Computed values

Ti2EuBaO5 (No. 107) | HSE (remark: doubtful: it includes the strain energy of another functional's geometry) | ΔE_mix vs. P4/mmm Ba2Ti2O5 and P4/mmm Eu2Ti2O5 12.20 meV/atom